Computed values

| compound | symmetry | theory | result | measured |
|---|---|---|---|---|
| nickel iridium silicide (NiIrSi) | F4̄3m | DFT-r2SCAN | hull distance 0.0 meV atom⁻¹; cohesive energy per atom 6.06 eV atom⁻¹; density of states at the Fermi energy 0.39 per eV per atom; bare linear specific-heat coefficient γb 2.73 mJ/(mol K²); density 11.49 g/cm3; formation energy per atom including spin-orbit coupling -0.565 eV atom⁻¹ | - |
| Ni₄PdAg₃ intermetallic | Fmmm | PBEsol+DMFT | Sommerfeld coefficient γ 134.88 mJ/(mol K²) | - |
| SrMn₄Cm₃O₁₂ | Pm | r2SCAN+U | hull distance 3 meV atom⁻¹; density of states at the Fermi energy 0.10 per eV per atom; bare linear specific-heat coefficient γb 0.28 ×10⁻⁴ k_B/K per atom; density 8.89 g/cm3; net magnetisation 6 μB per formula unit; formation energy per atom including spin-orbit coupling -2.794 eV atom⁻¹ | - |
| Ti₂Ge₃Si | C222₁ | DFT-r2SCAN | isochoric heat capacity CV at T = 50 K 25.2 J/(mol K); isochoric heat capacity CV at T = 100 K 78.0 J/(mol K); isochoric heat capacity CV at T = 200 K 123.6 J/(mol K); isochoric heat capacity CV at T = 298 K 136.8 J/(mol K); isochoric heat capacity CV at T = 600 K 146.4 J/(mol K); isochoric heat capacity CV at T = 1000 K 148.2 J/(mol K) | - |
| La₂Pt₃Ga₄Al intermetallic | P4̄m2 | DFT-r2SCAN | hull distance 51 meV atom⁻¹; cohesive energy per atom 4.98 eV atom⁻¹; density of states at the Fermi energy 0.55 per eV per atom; bare linear specific-heat coefficient γb 13.0 mJ/(mol K²); density 9.86 g/cm3; formation energy per atom including spin-orbit coupling -0.983 eV atom⁻¹ | - |
| rubidium copper phosphide (RbCu₄P₃) | R3̄m | PBEsol+DMFT | Sommerfeld coefficient γ 8.744 mJ/(mol K²) | - |
| YV₆Sn₄ intermetallic | R3̄m | DFT-r2SCAN | hull distance 35 meV atom⁻¹; cohesive energy per atom 4.37 eV atom⁻¹; density of states at the Fermi energy 0.42 per eV per atom; bare linear specific-heat coefficient γb 10.8 mJ/(mol K²); density 7.28 g/cm3; formation energy per atom including spin-orbit coupling -0.260 eV atom⁻¹ | - |
| Sr2Au3Ga4Si | P-4m2 | DFT-r2SCAN | hull distance 38 meV atom⁻¹; cohesive energy per atom 3.54 eV atom⁻¹; density of states at the Fermi energy 0.40 per eV per atom; bare linear specific-heat coefficient γb 9.4 mJ/(mol K²); density 8.49 g/cm3; formation energy per atom including spin-orbit coupling -0.573 eV atom⁻¹ | - |
| LaPdCu4 | P-6m2 | DFT-r2SCAN | hull distance 34 meV atom⁻¹; cohesive energy per atom 4.22 eV atom⁻¹; density of states at the Fermi energy 0.47 per eV per atom; bare linear specific-heat coefficient γb 6.72 mJ/(mol K²); density 8.57 g/cm3 | - |
| LaPd4AuSi | P4/mmm | r2SCAN, harmonic | edge wavenumber ratio ν_high/ν_low for the first gap in the r2SCAN lattice vibration spectrum (1 in the absence of a gap) 1.36; r2SCAN zero-point vibrational energy 25.2 meV atom⁻¹; vibrational contribution to the entropy at 298 K using the r²SCAN functional 275.1 J/(mol K) | - |
| wurtzite zinc telluride (ZnTe) | P6₃mc | r2SCAN+rVV10 | vib. entropy (50 K) 13.2 J/(mol K); vib. entropy (100 K) 33.2 J/(mol K); vib. entropy (200 K) 62.4 J/(mol K); vib. entropy (298 K) 81.4 J/(mol K); vib. entropy (600 K) 115.4 J/(mol K); vib. entropy (1000 K) 140.8 J/(mol K) | ZnTe (zincblende, F-43m): standard entropy 18.68 cal/(mol K) (298 K) |
| Hf₈MnPd₃ intermetallic | P4/mmm | DFT-r2SCAN | hull distance 30 meV atom⁻¹; cohesive energy per atom 5.91 eV atom⁻¹; density of states at the Fermi energy 0.69 per eV per atom; bare linear specific-heat coefficient γb 19.6 mJ/(mol K²); density 12.83 g/cm3; formation energy per atom including spin-orbit coupling -0.382 eV atom⁻¹ | - |
| BaAg4In2Al | R-3m | DFT-r2SCAN | hull distance 120 meV atom⁻¹; cohesive energy per atom 2.90 eV atom⁻¹; density of states at the Fermi energy 0.34 per eV per atom; bare linear specific-heat coefficient γb 6.32 mJ/(mol K²); density 7.29 g/cm3 | - |
| TiW₂ intermetallic | P3̄m1 | PBEsol+DMFT | Sommerfeld coefficient γ 8.943 mJ/(mol K²) | - |
| La₅As₄Se | I4/mmm | r2SCAN+rVV10 | hull distance 12 meV atom⁻¹; cohesive energy per atom 5.56 eV atom⁻¹; density of states at the Fermi energy 0.22 per eV per atom; bare linear specific-heat coefficient γb 5.1 mJ/(mol K²); density 6.11 g/cm3 | - |
| ScCo12B6 | R-3m | DFT-r2SCAN | hull distance 66 meV atom⁻¹; cohesive energy per atom 5.36 eV atom⁻¹; density of states at the Fermi energy 0.68 per eV per atom; bare linear specific-heat coefficient γb 30.6 mJ/(mol K²); density 7.45 g/cm3 | - |